Computed values

ScCo₂ZnGe₂ (P3̄m1)
functional: MACE-MPA-0 (machine-learned potential)
G_VRH: 53.58 GPa
Young's modulus (Voigt–Reuss–Hill average): 138.7 GPa
elastic stiffness c11: 229.2 GPa
elastic stiffness c12: 90.18 GPa
elastic stiffness c13: 67.83 GPa
elastic stiffness c33: 139.4 GPa

Eu₂NI (R3̄m)
functional: r2SCAN+rVV10
average volume per atom: 24.3 Å3/atom

Ge₄P₃ (R3̄m)
functional: r2SCAN+rVV10
K0: 69 GPa

cubic spinel AgIn₅S₈ (F4̄3m)
functional: HSE06 with spin-orbit coupling where it matters, at 300 K
HSE06 electron DOS mass: 0.14 mₑ

hexagonal TlNiF3 (P63/mmc)
functional: r2SCAN+U
u_rms of Tl along c at 298 K: 0.133 angstrom
u_rms of Tl perpendicular to c at 298 K: 0.122 angstrom
u_rms of Ni along c at 298 K: 0.077 angstrom
u_rms of Ni perpendicular to c at 298 K: 0.082 angstrom
u_rms of F along c at 298 K: 0.113 angstrom
u_rms of F perpendicular to c at 298 K: 0.116 angstrom

W₂MoSe₆ (P6̄m2), vacancy on the molybdenum sublattice
functional: r2SCAN+rVV10 with HSE06 band edges
ZPL energy for hole capture by the -2 charge state: 0.88 eV
relaxation energy for hole capture in charge state -2: 0.09 eV
avg. phonon energy (h⁺ capture at q = -2): 22 meV
Huang–Rhys factor (lower bound) for hole capture in the -2 charge state: 4.0
classical NMP hole-capture barrier (initial charge state -2): 1.84 eV
emission peak energy for radiative hole capture in charge state -2: 0.79 eV

La₃HgO₂ (Immm), (011) face
functional: r2SCAN
surface energy σ: 0.77 J/m^2

Sc2Pd4GaAl (P4/mmm)
functional: r2SCAN
shear modulus: 40.6 GPa
Young's modulus (Y): 111 GPa
Poisson's coefficient ν: 0.37
volumetric mass density: 7.98 g cm⁻³
incompressibility K: 142 GPa
universal anisotropy: 0.72

Sr₂NiO₃ (Immm)
functional: HSE06
calculated Eg^dir: 2.86 eV
calculated band-gap energy (incl. SOC): 2.75 eV

Ce3ZnAlS7 (P63)
functional: r2SCAN
absolute value of the nuclear quadrupole coupling constant of aluminum: 1.31 MHz
highest ν_NQR(Al): 0.394 MHz

Ag₂NbVS₄ (P6̄m2)
functional: r2SCAN + spin-orbit coupling
V orbital magnetic moment (spin quantization axis along a): -0.014 μB
orbital moment μL of V with magnetisation parallel to [120]: -0.010 μB

C₁₇H₁₉ClN₂S (Pc)
functional: r2SCAN+rVV10
mean net atomic charge of C from Bader analysis: 0.05 e
mean net atomic charge of H from Bader analysis: 0.12 e
mean net atomic charge of N from Bader analysis: -1.31 e
mean net atomic charge of S from Bader analysis: 0.18 e
mean net atomic charge of Cl from Bader analysis: -0.77 e

Ti₄AgSi₄ (C2/m)
functional: r2SCAN
ρ × λ (worst axis): 25.5 ×10⁻¹⁶ Ω m²

Ta4Nb2W3 (P-3m1), (01-11) surface
functional: r2SCAN
work function φ: 3.70 eV

BiScTaO₆ (P4₂nm)
functional: r2SCAN
ρ × λ (worst axis): 135 ×10⁻¹⁶ Ω m²

Al(001) on FeB-type ZrSi(210)
functional: r2SCAN+rVV10
interfacial cleavage energy: 2.30 J/m^2
interfacial work of adhesion (bounded above by 2γ of the metal): 2.30 J/m^2
θc: 23 deg
equilibrium interfacial distance d0: 1.90 angstrom

Hf₄GaAsN₂ (P6̄m2)
functional: r2SCAN
C11: 292 GPa
C12: 97.0 GPa
C13: 124 GPa
C33: 309 GPa
C44: 137 GPa

PbTi₃O₇ (P2₁/m), silver substitutional on lead, 1 in 4
functional: HSE06
unit-cell edge length a: 6.571 angstrom
length of lattice vector b: 3.754 angstrom
unit-cell edge length c: 10.80 angstrom
average distance from the dopant site to its 5 nearest neighbors: 2.270 angstrom
ΔV_atom/V_atom: -0.735 %

Na₆AuF₁₂ (P1̄)
functional: r2SCAN
average QTAIM atomic volume of Na: 8.4 Å3
average QTAIM atomic volume of Au: 11.4 Å3
average QTAIM atomic volume of F: 16.1 Å3

FeNiAs (P-62m), spins parallel
functional: TM
remark: doubtful
average volume per atom: 12.1 Å3/atom

BaMn₂F₆ (P3̄1m)
functional: r2SCAN+U
band gap pressure coefficient: -3.2 meV/GPa
calculated band-gap deformation potential dE_g/d ln V: 0.18 eV
calculated direct-gap volume deformation potential aV: -0.14 eV
logarithmic volume derivative of the magnetic moment: 0.00
incompressibility K: 58.0 GPa

Li2TlTaS4 (I-42m)
functional: r2SCAN
ab-plane hole mass: 0.59 mₑ
c-axis hole mass mh,c: 1.1 mₑ

WRh₃ (Pmmn)
functional: r2SCAN
imaginary part of the interband dielectric function at 0.5 eV: 90
imaginary part of the interband dielectric function at 0.75 eV: 60
imaginary part of the interband dielectric function at 1 eV: 46
imaginary part of the interband dielectric function at 1.25 eV: 52
imaginary part of the interband dielectric function at 1.5 eV: 43
imaginary part of the interband dielectric function at 2 eV: 41

YCoAl₂ (Cmcm)
functional: r2SCAN
4d-projected electron count per Y site in the occupied bands: 2.1
mean energy of the filled yttrium 4d states measured from the Fermi level: -2.16 eV
3d-projected electron count per Co site in the occupied bands: 8.1
mean energy of the filled cobalt 3d states measured from the Fermi level: -1.41 eV
3p-projected electron count per Al site in the occupied bands: 2.3
mean energy of the filled aluminum 3p states measured from the Fermi level: -2.79 eV

Sc₃Cu₂Ge₄ (C2/m)
functional: r2SCAN
average QTAIM atomic volume of Sc: 11.6 Å3
average QTAIM atomic volume of Cu: 14.2 Å3
average QTAIM atomic volume of Ge: 22.5 Å3

AcMg₂Au (Cmcm)
functional: r2SCAN
orbital-resolved DOS at EF for Ac 6d (eV⁻¹ per Ac atom): 1.24
orbital-resolved DOS at EF for Ac 5f (eV⁻¹ per Ac atom): 0.19
orbital-resolved DOS at EF for Au 5d (eV⁻¹ per Au atom): 0.044

Ge₅Si₂ (R3m), at 3 GPa
functional: PBEsol
conduction-band effective mass: 0.25 mₑ

Rb2PaCl6 (P-3m1)
functional: r2SCAN+rVV10
energy above the hull (EAH): 0.0 meV per atom
cohesive energy: 4.20 eV/atom
volumetric mass density: 3.77 g cm⁻³
ΔEf with SOC: -2.372 eV/atom

TlAgTeCl₆ (P312)
functional: r2SCAN shifted to the HSE06 gap + spin-orbit coupling
long-wavelength refractive index: 2.11
high-frequency dielectric constant: 4.46
n(589 nm): 2.26
double refraction at long wavelengths: 0.023
589 nm birefringence: 0.036
V-number: 8.5

NaCu₂AuCl₈ (P2/m)
functional: r2SCAN+rVV10
ΔEf: -0.89 eV/atom

Ca3Y3MgTe8 (R-3m)
functional: r2SCAN+rVV10
orbital-resolved DOS at EF for Ca 3d (eV⁻¹ per Ca atom): 0.25
orbital-resolved DOS at EF for Y 4d (eV⁻¹ per Y atom): 0.73
orbital-resolved DOS at EF for Te 5s (eV⁻¹ per Te atom): 0.001
orbital-resolved DOS at EF for Te 5p (eV⁻¹ per Te atom): 0.029

MgHg₂ (I4/mmm)
functional: r2SCAN
ρ × λ (worst axis): 17.7 ×10⁻¹⁶ Ω m²